Calculated properties

Q: What does DFT-r2SCAN give for ClEuO$_3$Ti in C2/m, No. 12 (at 300 K)?
A: The κ$_L$,a is 3.7 W/(m·K), the lattice contribution to the b-axis thermal conductivity is 5.5 W/(m·K) and the phonon thermal conductivity parallel to c is 2.0 W/(m·K).

Task: estimate the DFT-r2SCAN result for AlFe$_4$Zn in Cmcm, No. 63.
Answer: average Bader volume of Fe 13.1 Å³, average Bader volume of Zn 13.5 Å³ and average Bader volume of Al 8.1 Å³

Q: What does DFT-HSE06 give for $\mathrm{Vac_{Si}}$ in Ag$_{10}$O$_{13}$Si$_4$ in P$\bar{1}$, No. 2 (site 2i at 0.22 0.58 0.75)?
A: The acceptor level (-1/0) above E$_v$ is 0.74 eV and the acceptor level (-1/0) below E$_c$ is 0.89 eV.

Task: estimate the PET-MAD-S 1.6 (machine-learned potential) result for As$_4$Ga$_3$In$_2$Sb in R3m, No. 160.
Answer: C$_{44}$ 28.25 GPa, Poisson's ratio ν$_H$ in the Hill approximation 0.270, Vickers hardness (empirical model) 4.642 GPa, longitudinal sound velocity v$_l$ (polycrystalline) 4.237 km/s, shear sound speed (polycrystalline) 2.380 km/s and Θ$_D$ (elastic) 265.1 K

Q: What does DFT-r2SCAN give for CoGaGeRu in F$\bar{4}$3m, No. 216?
A: The density of electronic states at ε$_F$ is 0.30 per eV per atom.

Task: estimate the DFT-r2SCAN result for Ga2Si2O7 in P-1 (temperature: 300).
Answer: c-axis phonon thermal conductivity κ$_{ph}$ at T = 300 K (Boltzmann transport equation, r²SCAN meta-GGA) 14.56 W/(m·K)

Q: What does r²SCAN+rVV10 give for SiTe$_2$(0001) on a TaC(100) substrate?
A: The work of separation is 1.00 J m-2, the shortest nearest-neighbour distance across the interface is 2.96 angstrom and the contact potential difference V$_{CPD}$ is 1.13 eV.

Q: What does DFT-r2SCAN give for GeHfO$_5$Sr in C2/c, No. 15?
A: The bulk modulus is 112 GPa.